DFT results

In3AlSb4 (No. 8), Cm chemical order, 42% hetero-pairs; PBE0 (remark: doubtful: the k-mesh, or the interpolation on it, may be too coarse); computed band gap 1.2 eV
Y3RhAu (No. 146); r²SCAN, from the Fermi surface; mean free-carrier plasma frequency ω_pl 1.44 eV
As2TeS2 (No. 14); DD-r²SCANH with spin-orbit coupling; computed band gap 2.1 eV
BaHgSe2 (I4/mcm); r²SCAN+rVV10; B_0 33 GPa
diruthenium phosphide (No. 225); PET-OMAD-S (machine-learned potential); longitudinal sound speed in the polycrystalline material 5.756 km s⁻¹; transverse sound velocity v_t of the polycrystalline aggregate 2.582 km s⁻¹; Θ_D (elastic) 362.2 K
boron nitride (No. 42), 2D slab, 3L; rev-vdW-DF2; energy of cleavage 0.4 J/m^2
Ba2Cu2Hg (No. 166); DFT-r2SCAN; crystal density 6.42 g/cm^3; energy above the lowest-energy combination of other phases 86 meV/atom; cohesion energy 2.64 eV atom⁻¹; DOS(E_F) 0.87 per eV per atom
WTa2Pt (No. 123); DFT-PBEsol; c13 236.4 GPa; c33 333.8 GPa; c44 112.0 GPa; polarization-averaged intraband plasma energy 5.068 eV; Drude ħω_p (ab-plane component) 5.008 eV; Drude plasma energy ħω_p along the c axis 5.188 eV
MgHfN2 (No. 141); DFT-r2SCAN; crystal density 8.59 g/cm^3; cohesion energy 6.09 eV atom⁻¹
AgI (P-3m1); r²SCAN+D4; computed band gap 2.0 eV; vs observed: AgI (phase not stated): band gap 2.8 eV (direct)
Sr3Ga2P4 (No. 15); DFT-HSE06; computed minimum direct band gap 1.88 eV
F/H co-terminated diamond (111) (66.7% F, 33.3% H, ε = +3%); VASP (PBE); E_graft 0.699 eV per site
MoSSe (Cm), sheet, 2 layers; r²SCAN+rVV10; energy of cleavage 0.4 J/m^2
Na4Al3I13 (No. 215); DFT-PBE; formation energy -0.9 eV atom⁻¹
Li4Sr3Ti2N6 (No. 12); DFT-HSE06; computed band gap 2.6 eV
Co2SiSe4 (No. 50); r²SCAN+rVV10; crystal density 4.56 g/cm^3; cohesion energy 3.99 eV atom⁻¹